Computed values

B2 MgAg (Pm-3m)
functional: LDA
unit cell volume: 34.04 Å³
number of atoms in the cell: 2

trigonal Mg₁₅Te₄Se₁₁ (P3m1)
functional: r2SCAN
cell volume: 844.8 Å³
number of formula units Z: 1

rhombohedral Zr₆CSb (R-3)
functional: r2SCAN+SOC
unit cell volume (hexagonal axes): 504.2 Å³
number of atoms in the cell: 24
volume per atom: 21.01 Å³

K3PuO4 (Cmmm)
functional: r2SCAN
cell volume V (Z = 2): 281.3 Å³

trigonal AlGa₃N₄ (P3m1)
functional: PET-OMAD-S+D3(BJ) (machine-learned potential)
cell volume V: 87.71 Å³
number of formula units Z: 1

orthorhombic Sn₃TiO₈ (C222)
functional: r2SCAN
unit cell volume (24 atoms): 314.6 Å³

tetragonal Al₃Au₄ (I4/mmm)
functional: HSE06
unit-cell volume (Z = 2): 230.1 Å³

RbLaHf2O6 (Amm2)
functional: PBE
unit cell volume (Z = 2): 285.4 Å³

orthorhombic Th₄N₂Sb₂SO (C222)
functional: LAK
unit-cell volume: 475.5 Å³
number of formula units Z: 2
volume per atom: 23.77 Å³

orthorhombic SnCs₂F₄ (Pmmn)
functional: r2SCAN
unit-cell volume (Z = 2): 387.9 Å³

scheelite-type VYO₄
functional: LDA
unit-cell volume: 267.9 Å³
number of formula units Z: 4

trigonal PuLi₃As₂ (P-3m1)
functional: r2SCAN
unit cell volume: 109.0 Å³
number of formula units Z: 1

orthorhombic PtTh₃ (Cmcm)
functional: r2SCAN
volume of the conventional unit cell: 462.6 Å³
number of atoms in the cell: 16

rhombohedral Sr₃BaO₃ (R3m)
functional: PBEsol
unit cell volume (hexagonal axes): 567.3 Å³
number of formula units Z: 3

orthorhombic V₂HgO₆ (Amm2)
functional: PBEsol
unit cell volume: 321.0 Å³
number of formula units Z: 2

rhombohedral Au₁₂Cu₆Mn (R-3)
functional: r2SCAN
cell volume (hexagonal axes, Z = 3): 892.1 Å³
volume per atom: 15.65 Å³

tetragonal TaPb₂LaO₆ (I4/m)
functional: PBEsol
unit cell volume: 303.0 Å³
number of formula units Z: 2

trigonal Mo₃TiCN₃ (P3m1)
functional: PBEsol
volume of the unit cell (8 atoms): 79.06 Å³

Co2NiAl3 (P4/mmm)
functional: r2SCAN
unit cell volume (Z = 1): 68.55 Å³

orthorhombic Ni₂Fe₃Ta (Fmm2)
functional: BEEF-vdW
unit-cell volume: 309.4 Å³
number of formula units Z: 4
volume per atom: 12.89 Å³

tetragonal PdHf₃ (P4/mmm)
functional: HSE06
unit cell volume: 80.92 Å³
number of atoms in the cell: 4
volume per atom: 20.23 Å³

rhombohedral AgBa₂RbBr₆ (R3)
functional: MACE-MPA-0 (machine-learned potential)
cell volume (hexagonal axes, Z = 3): 1249 Å³
volume per atom: 41.64 Å³

Sn2SiGe3N8 (Cm)
functional: AM05
unit cell volume: 308.4 Å³
number of atoms in the cell: 28

cubic Ta (Pm-3n)
functional: EAM (force field)
unit cell volume (8 atoms): 148.4 Å³

monoclinic Ni₂ZrHfSi₄ (Pm)
functional: PET-OMat-S (machine-learned potential)
volume of the conventional unit cell: 114.7 Å³
number of formula units Z: 1

AgAuRu2Se5 (Cm)
functional: r2SCAN+rVV10
volume of the conventional unit cell: 348.5 Å³
number of atoms in the cell: 18

PdPtTe2 (C2/m)
functional: PBE
conventional cell volume (Z = 4): 379.7 Å³

VMo2NbO8 (Cmm2)
functional: PBE
volume of the conventional unit cell (Z = 2): 265.7 Å³

orthorhombic PtIr₃ (Pmmn)
functional: MACE-MPA-0 (machine-learned potential)
conventional cell volume: 116.7 Å³
number of atoms in the cell: 8
volume per atom: 14.58 Å³

K2InHf2O2N3 (R-3m)
functional: HSE06
unit cell volume (hexagonal axes): 422.7 Å³
number of atoms in the cell: 30
volume per atom: 14.09 Å³

Li3Al2GaO6 (C2/m)
functional: PET-OMat-S (machine-learned potential)
unit cell volume: 205.7 Å³
number of formula units Z: 2

monoclinic CrSrO₄ (P2₁/c)
functional: r2SCAN+D3
unit cell volume (Z = 4): 338.9 Å³